| Compound | Space group | Case | Functional | Result |
|---|---|---|---|---|
| black P | - | substitutional carbon | HSE06 hybrid DFT | E(0/1−) - E<sub>VBM</sub> 0.02 eV |
| Ca<sub>2</sub>ZnO<sub>3</sub> | #36 | - | r²SCAN + SOC | energy separation of the spin-split valence bands 1 meV; spin-splitting energy ΔE (CB) 0.00 meV |
| Al<sub>4</sub>B<sub>3</sub>As<sub>7</sub> | #160 | - | DFT (PBEsol) | m<sub>h</sub>* (harmonic average over directions) 0.204 mₑ |
| Ta<sub>2</sub>Pd | #129 | - | r2SCAN meta-GGA | mean imaginary part of the interband dielectric function from 800 to 2500 nm 32 |
| RbNaTe<sub>5</sub> | #8 | - | r²SCAN+rVV10 shifted to the HSE06 gap | static refractive index n(0) 3.65; ε<sub>∞</sub> 13.3; real refractive index (589 nm) 4.21; optical anisotropy Δn in the long-wavelength limit 1.142; birefringence value (Δn) at λ = 589 nm 2.516; optical absorption edge at 1 μm⁻¹ (direct transitions only) 0.99 eV |
| YOF | #70 | - | r²SCAN + SOC | energy separation of the spin-split valence bands 0.00 meV; valence-band spin-splitting coefficient α 0.00 eV Å; spin-splitting energy ΔE (CB) 0.00 meV; conduction-band spin-splitting coefficient α 0.00 eV Å |
| Fr<sub>2</sub>NiVS<sub>4</sub> | #70 | - | r²SCAN+rVV10 | m<sub>e</sub>* 19.00 mₑ |
| triclinic C9H13EuN4O9 | P-1 | - | r²SCAN+rVV10 | Eu 5d PDOS per atom integrated over occupied states 1.1; mean energy of the filled europium 5d states measured from the Fermi level -4.31 eV; Eu 4f PDOS per atom integrated over occupied states 6.1; mean energy of the filled europium 4f states measured from the Fermi level -1.32 eV; C 2p PDOS per atom integrated over occupied states 2.5; mean energy of the filled carbon 2p states measured from the Fermi level -5.14 eV |